Task: estimate the r²SCAN+rVV10 result for AgCuPSe4 (I-4).
Answer: elastic modulus c11 39.3 GPa, elastic modulus c12 29.4 GPa, elastic modulus c13 32.6 GPa, elastic modulus c33 44.1 GPa, elastic modulus c44 9.6 GPa and elastic modulus c66 11.9 GPa

Q: What does r²SCAN+U give for MgCoBO4 (Pnma)?
A: The Co quadrupolar coupling constant CQ (absolute value) is 52.0 MHz, the Co NQR frequency ν_NQR (highest line) is 10.8 MHz, the electric field gradient Vzz at B is 0.55 ×10²¹ V/m², the quadrupole asymmetry parameter for boron is 0.12, the B quadrupolar coupling constant CQ (absolute value) is 0.543 MHz and the B NQR frequency ν_NQR (highest line) is 0.272 MHz.

Q: What does HISS give for Ni3SnN (Pm-3m) (-3% biaxial strain in the (111) plane)?
A: The DOS within ~0.2 eV of EF is 0.218 states/eV per atom.

Task: estimate the DFT (PBEsol) result for scandium niobate (ScNbO4) (I41/a).
Answer: lowest q = 0 optical phonon frequency ν_opt (minus sign if imaginary) 104.0 cm-1, average high-frequency dielectric constant 5.723, mean long-wavelength refractive index 2.392 and Δn (ne − no) -0.132

Task: estimate the r²SCAN+rVV10 result for C32H34B2N4O4 (P-1).
Answer: effective mass of electrons in the [110] direction 0.82 m₀

Q: What does DFT (r2SCAN) give for Sr4Zr4O11 (P1)?
A: The distance between the nearest zirconium and oxygen atoms is 2.07 angstrom and the distance between the nearest strontium and oxygen atoms is 2.52 angstrom.

Q: What does r²SCAN+rVV10 give for Rb3AgS2 (R-3c)?
A: The elastic modulus c11 is 27.4 GPa, the elastic modulus c12 is 15.9 GPa, the elastic modulus c13 is 15.5 GPa, the elastic modulus c33 is 41.1 GPa, the elastic modulus c44 is 7.6 GPa and the elastic modulus c14 is 0.8 GPa.

Task: estimate the DFT (r2SCAN) result for CrRu3Al2 (Cmmm) (remark: metallic, and in good metals electrons carry most of the heat).
Answer: ratio of bulk modulus to shear modulus 1.79, vl 6.80 km s⁻¹, transverse wave speed cT 3.85 km s⁻¹, average acoustic velocity 4.28 km s⁻¹, θ_Debye 540 K and theoretical minimum κL 1.5 W/mK

Task: estimate the DFT (r2SCAN) result for EuCmO4 (R-3m).
Answer: absolute local spin moment on Eu including SOC 5.90 Bohr magnetons, magnitude of the Cm spin magnetic moment with spin-orbit coupling 5.28 Bohr magnetons, absolute local spin moment on O including SOC 0.27 Bohr magnetons and total spin moment M_spin with spin–orbit coupling (SOC) 10.82 μB per formula unit

Task: estimate the DFT (LDA) result for TaNbPt2 (C2/m) (+2.4% biaxial strain in the (001) plane).
Answer: DOS within ~0.2 eV of EF 0.867 states/eV per atom

Task: estimate the hybrid DFT (HSE06) result for Sr2Te3Se (P1).
Answer: calculated energy band gap 0.00 eV

Q: What does r²SCAN+rVV10 give for C15H12F2O2 (P-1)?
A: The ⟨q_Bader⟩(C) is 0.19 e, the ⟨q_Bader⟩(H) is 0.07 e, the ⟨q_Bader⟩(O) is -1.18 e and the ⟨q_Bader⟩(F) is -0.69 e.